{"formula": "O₆TeW", "sg": "R3̄", "xc": "r2SCAN", "rigidity modulus [GPa]": 109, "modulus of elasticity [GPa]": 226, "Poisson ratio (ν)": 0.03, "volumetric mass density [g cm⁻³]": 6.95, "inverse volume compressibility [GPa]": 69.4, "universal anisotropy factor AU": 2.3}
{"formula": "CuAu-I AlAs₂Ga", "xc": "r2SCAN", "electronic part of the relative permittivity (εel)": 9.73, "ionic part of the relative permittivity": 2.01, "n": 3.12, "birefringence": 0.002, "below-gap reflectance": 0.265, "electronic part of the polarisability (αel) [Å³ per formula unit]": 16.2}
{"formula": "Ca₃Pd₇Zn₂", "sg": "R3̄m", "xc": "r2SCAN", "average Bader volume of Ca [Å^3]": 14.0, "average Bader volume of Pd [Å^3]": 21.3, "average Bader volume of Zn [Å^3]": 13.6}
{"formula": "AgCuZnZr", "sg": "F4̄3m", "xc": "r2SCAN", "wavelength of the dip in reflectivity [nm]": 570, "reflectance at the local minimum of the reflection spectrum [%]": 41}